Calculated properties

Calculations on tetragonal CuAg3 [P4/nmm, No. 129] with r²SCAN yield a volume per atom of 15.8 Å³ per atom.
Calculations on Mn2IrCo2PdGa2 [Fmm2] with PBEsol+DMFT yield a long-time d-shell moment in the paramagnet (maximum over sites) of 3.766 Bohr magnetons and a highest instantaneous on-site magnetic moment of the d electrons of 3.888 Bohr magnetons.